DFT results

According to r²SCAN, Ba2Cu3AgO4 [C2/m] has a conventional cell volume of 340.4 Å³ and a number of atoms in the cell of 20.

According to r2SCANh, Lu2W3O12 [P-421m] has a conventional cell volume (34 atoms) of 554.2 Å³ and a volume per atom of 16.30 Å³.